Simulation summary

We ran DFT-r2SCAN on LiMg2OsH7 (P63/mmc) and found that its electron density-of-states effective mass is 2.0 m0, its effective DOS N_c (T = 300 K) is 7.1e+19 per cm³, its CB1–CB2 separation is 0.45 eV, its hole effective mass is 4.1 m0, its valence-band density-of-states effective mass is 7.3 m0 and its N_v at 300 K is 4.9e+20 per cm³.

We ran HISS+SOC on the Mo-Pt-Ga compound MoPtGa (Cmmm) (uniaxial strain ε = +2% along [100]) and found that its DOS within ~0.2 eV of E_F is 0.435 states/eV per atom.

We ran DFT-PBEsol on the Sc-Rh-Ni-Zn compound ScRhNiZn (F4̄3m) and found that its E_form is -0.59 eV/atom.

When TiTaNi₂Si₂ (titanium tantalum nickel silicide) (Amm2) is calculated with DFT-r2SCAN, the E_form is -0.36 eV/atom.

When P63/mmc Zr(10-10) on P-3m1 BaMg2As2(10-11), fit 3 is calculated with r2SCAN+rVV10 (remark: this method failed a lab check: work of separation), the separation work is 1.41 J/m^2.

When Sc₂Cr₄In₃C₃ (scandium chromium indium carbide) (C2/c) is calculated with DFT-r2SCAN, the resistivity–mean free path product along the worst axis is 104 ×10⁻¹⁶ Ω m².

When Zn₂NiF₆ (zinc nickel fluoride) (C2/m) is calculated with r2SCAN+U, the conduction-band effective mass is 21.00 m0.

We ran r2SCAN+U with independent particles and r2SCAN+U's gap on Na₅GdMo₄O₁₆ (sodium gadolinium molybdenum oxide) (I4₁/a) and found that its reciprocal dispersive power is 20.0, its spread in the absorption edge across light polarizations is 0.03 eV, its ε_∞ (IPA) is 3.93, its optical absorption coefficient α at 589 nm is 0.00 per μm and its photovoltaic efficiency limit for an absorber thickness of 30 nm is 0.0 %.

We ran DFT-r2SCAN on trinickel boride (100) (Pnma) (outermost layer Ni, subsurface B) and found that its E_vac − E_F is 4.81 eV.

When Pd₅AuH₄ (palladium gold hydride) (C2/m) is calculated with DFT-r2SCAN, the minimum palladium–hydrogen bond distance d_min is 1.74 Å and the minimum palladium–gold bond distance d_min is 2.87 Å.

We ran DFT-PBEsol on RbYS2 (R3m) and found that its E_form is -1.89 eV/atom.

We ran DFT-r2SCAN on SrZr5N7 (Cmcm) and found that its Drude plasma frequency is 2.36 eV, its rms Fermi velocity ⟨v_F²⟩^(1/2) is 4.59 ×10⁵ m/s, its product of resistivity and mean free path is 48.7 ×10⁻¹⁶ Ω m², its lowest plasma frequency ω_p is 0.45 eV, its plasma frequency along the direction where it is highest is 3.73 eV and its ρλ along the most favorable axis is 20.9 ×10⁻¹⁶ Ω m².

We ran DFT-r2SCAN on Ba₄Ti₂IrO₁₀ (barium titanium iridium oxide) (Cmce) and found that its effective mass of holes in the c direction is 25 m0.

When niobium iron antimonide half-Heusler (temp. 600 K) is calculated with DFT-r2SCAN, the frequency at which the normalised accumulated lattice thermal conductivity reaches 50% is 109 cm-1 and the frequency at which the normalised accumulated lattice thermal conductivity reaches 90% is 204 cm-1.

We ran DFT-r2SCAN on the Sr-Ag-Zn compound Sr₂Ag₅Zn₅ (Pmmm) and found that its modulus of elasticity in shear is 27 GPa and its tensile modulus is 71 GPa.

When AgSn₂As₃ (silver tin arsenide) (Cc) (temp. 300 K) is calculated with r2SCAN+rVV10 (remark: metallic, and in good metals electrons carry most of the heat; the lattice part leaves out scattering by electrons, so may be too high), the lattice contribution to the thermal conductivity parallel to a is 3.3 W/m-K, the b-axis lattice thermal conductivity is 3.1 W/m-K and the phonon thermal conductivity parallel to c is 3.3 W/m-K.

When CeMg₄N₄ (cerium magnesium nitride) (C2/m) is calculated with r2SCAN+SOC, the SOC-induced valence-band spin splitting is 0.00 meV, the spin-splitting coefficient α_VB is 0.00 eV Å, the magnitude of the conduction-band spin splitting is 0.00 meV and the conduction-band spin-splitting constant α is 0.00 eV Å.

When AuNCO (Cmcm) is calculated with MS0 (remark: doubtful), the harmonic mean of the directional hole effective masses is 0.446 m0.

We ran r2SCAN+rVV10 on caesium telluride (Pnma) and found that its net spin moment is 0.00 Bohr magnetons per atom.

We ran HSE06+SOC on electrons in Sc3TlC (Pm-3m) and found that its (S²σ/τ)_max at T = 300 K is 5.2 ×10¹⁰ W/(m K² s), its (S²σ/τ)_max at T = 600 K is 19 ×10¹⁰ W/(m K² s) and its (S²σ/τ)_max at T = 900 K is 34 ×10¹⁰ W/(m K² s).

We ran the Bethe-Salpeter equation for an X-ray absorption spectrum (on r2SCAN's bands) on Be₂Sn₂As₃P (C2) and found that its BSE absorption cross-section at the first P K-edge peak is 0.33 Mb.

When hexagonal zinc metatitanate is calculated with BSE on r2SCAN, the O K-edge XLD is 1.17 Mb and the BSE core-exciton binding energy of the first O K-edge peak is 1.5 eV.

When a film of MgS(100) on KBr(100) is calculated with r2SCAN+rVV10, the separation work is 0.247 J/m^2, the minimum distance across the interface d_min is 2.77 Å and the interfacial dipole is 0.634 eV.

When CaAl2Sb2 (R-3m) is calculated with PET-OMAD-S (machine-learned potential), the bulk modulus B is 48 GPa.

We ran r2SCAN+rVV10 on 2H-WTe2 (P63/mmc) (no spin) and found that its V/N is 25.7 Å3/atom.

We ran PET-OMat-S (machine-learned potential) on the Al-Hf-Bi compound AlHfBi (P4/nmm) (keeping the MgHfBi lattice) and found that its lowest zone-center optical phonon frequency (negative if imaginary) is 54.37 cm-1.

We ran DFT-r2SCAN on the Ba-Ir-Pt-Zn compound Ba₂IrPtZn₆ (Fm3̄m) and found that its CIELAB lightness is 66, its CIELAB red-green coordinate a* is 2, its b* is -8 and its CIELAB chroma C* is 8.

When stannite-type Cu₂HgSnTe₄ is calculated with PET-OMAD-S (machine-learned potential), the lowest zone-center optical phonon frequency (negative if imaginary) is 32.07 cm-1.

When Pb₄P₅N₃ (R3) is calculated with SCAN, the DOS within ~0.4 eV of E_F is 0.335 states/eV per atom.

We ran r2SCAN+rVV10 on orthorhombic digallium triselenide (temp. 600 K) and found that its cubic-to-harmonic force ratio in percent at classical thermal displacements is 25, its four-phonon share of heat-carrying phonon scattering in per cent is 23 and its wave-like tunneling share of κ_L in percent is 3.

When Tl₂YAcSe₄ (thallium yttrium actinium selenide) (P2/m) is calculated with r2SCAN+rVV10, the minimum yttrium–selenium bond distance d_min is 2.89 Å, the minimum actinium–selenium bond distance d_min is 3.07 Å and the minimum thallium–selenium bond distance d_min is 3.26 Å.

We ran HSE06+SOC on electrons in CaSc2O4 (Pnma) and found that its S (300 K, doping 1e+18 cm⁻³) is -497 μV/K, its S (300 K, doping 1e+19 cm⁻³) is -301 μV/K, its S (300 K, doping 1e+20 cm⁻³) is -129 μV/K and its S (300 K, doping 1e+21 cm⁻³) is -33 μV/K.